First-principles data

We ran DFT (r2SCAN) on chalcopyrite copper aluminum sulfide(110) (top layer CuAlS₂, then CuAlS₂) and found that its bulk CBM minus lowest unoccupied surface-state energy is 0.36 eV and its tensile surface stress τ averaged over in-plane directions is 0.4 N/m.
We ran r2SCAN+U on a (001)-oriented surface of CuFeO(PO₄) in Pnma, orthorhombic (top layer 2 O, then Fe) and found that its bulk CBM minus lowest unoccupied surface-state energy is 0.46 eV and its tensile surface stress τ averaged over in-plane directions is 2.5 N/m.
When the (100) surface of AlSb in F-43m (ending in half a plane of Al over Sb) is calculated with r2SCAN+rVV10, the bulk CBM minus lowest unoccupied surface-state energy is 0.59 eV and the tensile surface stress τ averaged over in-plane directions is 0.3 N/m.
When the (100) surface of Cs2AgSbCl6 double perovskite in Fm-3m (ending in half a plane of Cs2Cl2 over AgSbCl4) is calculated with r2SCAN+rVV10, the bulk CBM minus lowest unoccupied surface-state energy is 0.20 eV and the tensile surface stress τ averaged over in-plane directions is 0.4 N/m.
We ran DFT (r2SCAN) on a (101̄1)-oriented surface of erbium(III) hydroxide (Er(OH)₃) in P6₃/m, hexagonal (top layer a half layer of H, then O, a half layer of H and O) (remark: 4f levels left out) and found that its bulk CBM minus lowest unoccupied surface-state energy is 0.16 eV and its tensile surface stress τ averaged over in-plane directions is 1.9 N/m.
We ran DFT (r2SCAN) on AgPS(100) in Pnma, orthorhombic (top layer S, then Ag) and found that its bulk CBM minus lowest unoccupied surface-state energy is 0.14 eV and its tensile surface stress τ averaged over in-plane directions is 0.2 N/m.
When Y₂HfO₅(001) in Cmcm, orthorhombic (top layer Y, then O) is calculated with DFT (r2SCAN), the bulk CBM minus lowest unoccupied surface-state energy is 1.14 eV and the tensile surface stress τ averaged over in-plane directions is 0.8 N/m.
When Ba₂NdMoO₆(100) in P1̄, triclinic (top layer a half layer of Nd, then O) is calculated with r2SCAN+U (remark: The ionisation energy lies outside the usual range, so it may be wrong; 4f levels left out), the bulk CBM minus lowest unoccupied surface-state energy is 0.44 eV and the tensile surface stress τ averaged over in-plane directions is 0.4 N/m.
When a (001)-oriented surface of steedeite (NaMn₂H₂Si₃BO₁₁) (top layer H (out of NaH), then O, B, O, HO, O, O, Na (out of NaH), Si, Si and O) is calculated with r2SCAN+U, the bulk CBM minus lowest unoccupied surface-state energy is 0.14 eV and the tensile surface stress τ averaged over in-plane directions is 0.7 N/m.